Crystal, Space group, Method, Result
C8H12N2NiO4S2, "P2_1, No. 4", r²SCAN+rVV10, "monolayer EA 2.15 eV; net magnetic moment of the monolayer 2 μB per formula unit; single-layer thickness (outermost atoms, center to center) 9.68 angstrom; centre-to-centre layer separation in the crystal 9.74 angstrom; shortest interatomic distance between layers 2.53 angstrom"
SbAtBr2, C2/m, r²SCAN+rVV10, "monolayer EA 3.96 eV; single-layer thickness (outermost atoms, center to center) 3.72 angstrom; centre-to-centre layer separation in the crystal 6.65 angstrom; shortest interatomic distance between layers 3.91 angstrom"